Computed values

CaCuO2 in Amm2, #38 was studied in rev-vdW-DF2, where its volume of the conventional unit cell (Z = 6) equals 293.5 Å³.
Within PBE+D3(BJ), AlOCl in Pmmn is found to have a conventional cell volume of 90.16 Å³ and a number of formula units Z of 2.
LaGeSn in I-4m2, #119 was studied in MACE-MPA-0 (machine-learned potential), where its unit cell volume (12 atoms) equals 330.7 Å³.
Within PBE+D3, LiF is found to have a conventional cell volume (Z = 4) of 63.70 Å³.